DFT results

r²SCAN run on CoRh2Te2 (Ibam) finished: total magnetic moment = 0.00 μB per formula unit
r²SCAN run on V3Pd2Pt3 (Immm) finished: total spin moment per formula unit = 0.00 μB